Simulation summary

r2SCAN predicts that orthorhombic TiGdO₃ has a volume of the unit cell of 234.8 Å³ and a number of formula units Z of 4.